Computed values

* Cs3LiPb4 [Cmcm]: GGA-PBE volume of the conventional unit cell 1423 Å³, number of formula units Z 4, volume per atom 44.47 Å³
* W2Pt4Sb [P4/mmm]: r²SCAN conventional cell volume (7 atoms) 121.0 Å³, volume per atom 17.28 Å³
* ScPt2In [P63/mmc]: r²SCAN+D3(BJ)-ATM unit cell volume (Z = 2) 148.1 Å³
* AuGeN [P63mc]: r²SCAN conventional cell volume (6 atoms) 87.24 Å³, volume per atom 14.54 Å³
* MgLaCrO4 [P4/nmm]: PBE+U volume of the unit cell (Z = 2) 170.1 Å³
* Si2Se [Cmcm]: HSE06+D3 unit-cell volume 263.5 Å³, number of formula units Z 4
* PtNi3Si2 [P-6m2]: MS0 unit-cell volume 70.10 Å³, number of formula units Z 1
* LaY2Sn [P4/mmm]: r²SCAN+D3(BJ)-ATM volume of the unit cell 121.4 Å³, number of formula units Z 1
* Ti2IrAl5 [C2/m]: PET-OMat-S (machine-learned potential) unit cell volume (Z = 2) 250.1 Å³
* alpha-quartz SiO2 [P3221]: MACE-MPA-0 (machine-learned potential) conventional cell volume (Z = 3) 120.4 Å³, volume per atom 13.37 Å³
* TaAu2Cu [P4/mmm]: EAM (force field) (remark: doubtful: it relaxed to a cell whose proportions differ from the given one's by over 8%) volume of the conventional unit cell 65.72 Å³, number of formula units Z 1
* indium monobismuthide (InBi) [P42/mnm]: r²SCAN cell volume V (8 atoms) 325.7 Å³
* Ti3WAl4 [C2]: BEEF-vdW volume of the unit cell (Z = 2) 254.8 Å³, volume per atom 15.93 Å³
* GaAl2As3 [Cmc21]: r²SCAN conventional cell volume 548.3 Å³, number of atoms in the cell 24
* diarsenic pentoxide (As2O5) [P212121]: r²SCAN+D4 volume of the unit cell 338.8 Å³, number of atoms in the cell 28, volume per atom 12.10 Å³
* BaAu3Ga [I4mm]: WC unit-cell volume (10 atoms) 226.6 Å³, volume per atom 22.66 Å³
* β-dirubidium oxalate: r²SCAN volume of the conventional unit cell 256.8 Å³, number of formula units Z 2
* Nb2WTiO8 [Cmmm]: r²SCAN unit cell volume (24 atoms) 271.8 Å³
* Ga2NP [P3m1]: SevenNet-l3i5 (machine-learned potential) unit-cell volume 65.02 Å³, number of formula units Z 1
* Cr2MoO6 [P321]: r²SCAN+U unit cell volume (Z = 3) 275.9 Å³
* Nb4CN3 [Pm-3m]: rVV10 unit cell volume (Z = 1) 91.44 Å³, volume per atom 11.43 Å³
* RuNiGaAl [Pmmm]: r²SCAN+rVV10 unit-cell volume (4 atoms) 50.06 Å³
* Ca3GeN [Pm-3m]: PET-OMat-S (machine-learned potential) volume of the conventional unit cell (Z = 1) 112.2 Å³
* Nb2W [C2/m]: TM cell volume (6 atoms) 102.3 Å³
* Zr4Sn [Imma]: r²SCAN unit cell volume (20 atoms) 446.2 Å³
* Cu4HfTe4 [I-42m]: HSEsol cell volume V 436.3 Å³, number of atoms in the cell 18, volume per atom 24.24 Å³
* BaCuSnTe4 [I-4]: GGA-PBE unit cell volume 472.3 Å³, number of atoms in the cell 14, volume per atom 33.74 Å³
* lutetium orthotantalate (LuTaO4) [P-421m]: GGA-PBEsol unit cell volume 152.3 Å³, number of formula units Z 2, volume per atom 12.69 Å³
* baddeleyite-type hafnium dioxide: r²SCAN+D3(BJ) unit cell volume (12 atoms) 137.3 Å³
* In3GaNSb3 [R3m]: r²SCAN+D4 volume of the conventional unit cell (hexagonal axes, 24 atoms) 672.3 Å³
* Ba3NAs [P63/mmc]: r²SCAN volume of the conventional unit cell (10 atoms) 305.3 Å³
* W2Ir3Ni3 [P-6m2]: SevenNet-l3i5 (machine-learned potential) volume of the conventional unit cell (Z = 1) 108.6 Å³